DFT results

Ba2OF2 [P-3m1, No. 164]
functional: r2SCAN meta-GGA
theoretical density: 5.39 g/cm3
ΔE vs. competing phases: 43 meV/atom
cohesive energy: 5.30 eV atom⁻¹